1. LaRh2 (110) on NbRuSb (110): r2SCAN+rVV10 shortest distance across the interface 2.48 Å, interface dipole barrier -0.30 eV